* Ag₃TiSe₄ (P4̄3m): r2SCAN+rVV10 (remark: metallic, and in good metals electrons carry most of the heat) Pugh's ductility index (B/G) 4.41, vl 2.53 km s⁻¹, transverse sound velocity 1.05 km s⁻¹, mean acoustic wave velocity 1.19 km s⁻¹, θD 115 K, κ_min 0.27 W m⁻¹ K⁻¹
* BaPdBi₂ (Cmmm): r2SCAN+rVV10 (remark: metallic, and in good metals electrons carry most of the heat) Pugh's ductility index (B/G) 2.61, vl 2.94 km s⁻¹, transverse sound velocity 1.48 km s⁻¹, mean acoustic wave velocity 1.66 km s⁻¹, θD 158 K, κ_min 0.34 W m⁻¹ K⁻¹
* Na₄Ga₂S₅ (P2₁/c): DFT-r2SCAN Pugh's ductility index (B/G) 1.72, vl 4.56 km s⁻¹, transverse sound velocity 2.61 km s⁻¹, mean acoustic wave velocity 2.90 km s⁻¹, θD 309 K, κ_min 0.69 W m⁻¹ K⁻¹
* C₁₀H₈ClMnN₃O₂ (P1̄): r2SCAN+rVV10 Pugh's ductility index (B/G) 2.41, vl 3.14 km s⁻¹, transverse sound velocity 1.63 km s⁻¹, mean acoustic wave velocity 1.82 km s⁻¹, θD 246 K, κ_min 0.73 W m⁻¹ K⁻¹
* Y₂GaTe (Cmcm): r2SCAN+rVV10 (remark: metallic, and in good metals electrons carry most of the heat) Pugh's ductility index (B/G) 1.57, vl 4.64 km s⁻¹, transverse sound velocity 2.72 km s⁻¹, mean acoustic wave velocity 3.02 km s⁻¹, θD 303 K, κ_min 0.64 W m⁻¹ K⁻¹
* LaCuAl₂ (Cmcm): DFT-r2SCAN (remark: metallic, and in good metals electrons carry most of the heat) Pugh's ductility index (B/G) 1.79, vl 5.24 km s⁻¹, transverse sound velocity 2.97 km s⁻¹, mean acoustic wave velocity 3.30 km s⁻¹, θD 356 K, κ_min 0.82 W m⁻¹ K⁻¹
* Ga₂AsSe₄ (P4/nnc): r2SCAN+rVV10 Pugh's ductility index (B/G) 1.31, vl 3.47 km s⁻¹, transverse sound velocity 2.14 km s⁻¹, mean acoustic wave velocity 2.36 km s⁻¹, θD 241 K, κ_min 0.51 W m⁻¹ K⁻¹
* MgIrSb (F-43m): DFT-r2SCAN (remark: metallic, and in good metals electrons carry most of the heat) Pugh's ductility index (B/G) 3.02, vl 4.34 km s⁻¹, transverse sound velocity 2.08 km s⁻¹, mean acoustic wave velocity 2.34 km s⁻¹, θD 256 K, κ_min 0.64 W m⁻¹ K⁻¹
* La₄Pt₃Au (Pmm2): DFT-r2SCAN (remark: metallic, and in good metals electrons carry most of the heat) Pugh's ductility index (B/G) 4.35, vl 3.20 km s⁻¹, transverse sound velocity 1.34 km s⁻¹, mean acoustic wave velocity 1.52 km s⁻¹, θD 153 K, κ_min 0.37 W m⁻¹ K⁻¹
* Ba₂CrWO₆ (I4/mmm): r2SCAN+U Pugh's ductility index (B/G) 1.82, vl 5.49 km s⁻¹, transverse sound velocity 3.09 km s⁻¹, mean acoustic wave velocity 3.44 km s⁻¹, θD 427 K, κ_min 1.1 W m⁻¹ K⁻¹
* V₃CrGa₂C₂ (P3m1): DFT-r2SCAN (remark: metallic, and in good metals electrons carry most of the heat) Pugh's ductility index (B/G) 1.36, vl 7.16 km s⁻¹, transverse sound velocity 4.37 km s⁻¹, mean acoustic wave velocity 4.82 km s⁻¹, θD 632 K, κ_min 1.7 W m⁻¹ K⁻¹
* CrCoRuAl (F-43m): DFT-r2SCAN Pugh's ductility index (B/G) 1.58, vl 6.81 km s⁻¹, transverse sound velocity 3.99 km s⁻¹, mean acoustic wave velocity 4.42 km s⁻¹, θD 568 K, κ_min 1.5 W m⁻¹ K⁻¹
* NbNiSi (Pnma): DFT-r2SCAN (remark: metallic, and in good metals electrons carry most of the heat) Pugh's ductility index (B/G) 2.13, vl 6.97 km s⁻¹, transverse sound velocity 3.75 km s⁻¹, mean acoustic wave velocity 4.18 km s⁻¹, θD 524 K, κ_min 1.4 W m⁻¹ K⁻¹
* Mg8Rh2Ir (C2/m): DFT-r2SCAN (remark: metallic, and in good metals electrons carry most of the heat) Pugh's ductility index (B/G) 2.25, vl 4.87 km s⁻¹, transverse sound velocity 2.57 km s⁻¹, mean acoustic wave velocity 2.88 km s⁻¹, θD 332 K, κ_min 0.84 W m⁻¹ K⁻¹
* Y₃Sc₂Ru₂ (C2/m): DFT-r2SCAN (remark: metallic, and in good metals electrons carry most of the heat) Pugh's ductility index (B/G) 2.68, vl 4.10 km s⁻¹, transverse sound velocity 2.05 km s⁻¹, mean acoustic wave velocity 2.30 km s⁻¹, θD 237 K, κ_min 0.55 W m⁻¹ K⁻¹
* TaCo₄Ga₃ (I4/mmm): DFT-r2SCAN (remark: metallic, and in good metals electrons carry most of the heat) Pugh's ductility index (B/G) 2.03, vl 5.58 km s⁻¹, transverse sound velocity 3.04 km s⁻¹, mean acoustic wave velocity 3.39 km s⁻¹, θD 438 K, κ_min 1.2 W m⁻¹ K⁻¹